First-principles data

Crystal	Symmetry	Case	Functional	Remark	Result
Zr6CN2	P42/mnm	(001) surface	DFT (r2SCAN)	-	vacuum work function 3.02 eV
HfNi2Si2	I4/mmm	-	SevenNet-0 (machine-learned potential)	-	E_form -0.78 eV per atom
Fr2CuAsBr6	Fm-3m	-	r2SCAN+rVV10	-	number of 3d electrons per copper atom in filled states 9.8; centroid of the occupied Cu 3d PDOS (E_VBM = 0) -1.44 eV; number of 4s electrons per arsenic atom in filled states 2.0; centroid of the occupied As 4s PDOS (E_VBM = 0) -10.66 eV; number of 4p electrons per arsenic atom in filled states 2.5; number of 4p electrons per bromine atom in filled states 5.5
SrSc2Se4 (100)	Pnma	Sr-terminated, with Se beneath	r2SCAN+rVV10	-	surface energy per unit area 0.71 J/m^2
Al2TeS2	I41md	-	an optimally tuned hybrid (PBE-based)	-	optimally tuned α_SR 40.0 %; quadratic spread of the Wannier function used to tune the functional 2.94 Å²
CaRhIn2	Cmcm	-	DFT (r2SCAN)	-	plasma energy ħω_p 4.65 eV; Fermi velocity v_F (rms) 6.38 ×10⁵ m/s; ρ_0λ product 15.3 ×10⁻¹⁶ Ω m²; minimum plasma energy ħω_p 3.36 eV; ω_p,max 5.22 eV; electrical resistivity times electron mean free path (ρ·λ) for transport along the best axis 11.7 ×10⁻¹⁶ Ω m²
Li4NbO4	I4/m	-	DFT (r2SCAN)	-	mean atomic volume 10.6 Å3/atom
ZrMnIr	Imma	(001) biaxial strain, ε = +0.75%	DFT (PBEsol)	-	density of states N(E) averaged over approximately E_F ± 0.2 eV 0.993 states/eV per atom; maximum local spin moment 2.209 μ_B; strain energy 1.724 meV/atom; mean in-plane stress (negative in compression) 2.457 GPa
baddeleyite-type hafnium dioxide	-	In-on-Hf substitution next to a Sr-on-Hf substitution (InHf–SrHf)	hybrid DFT (HSE06)	the host may rearrange around In_Hf–Sr_Hf(+2); another spin is within 0.1 eV	μ_spin(q = +2) 3 μ_B
CsNH2SO3	P21/c	(100) surface, ending in O over Cs	DFT (r2SCAN)	-	tensile surface stress τ averaged over in-plane directions 0.2 N/m
LiFeF3	P21/m	-	r2SCAN+U	-	shortest Li–F bond length 1.90 Å; shortest Fe–F bond length 2.00 Å
schafarzikite-type MnSb2O4	-	calculated at 300 K	r2SCAN+U	-	intragranular κ_lat along the a axis (grain size 100 nm) 1.9 W/m-K; lattice contribution to the thermal conductivity along b within one grain of size 100 nm 1.9 W/m-K; phonon thermal conductivity in the c direction inside one 100 nm grain 2.8 W/m-K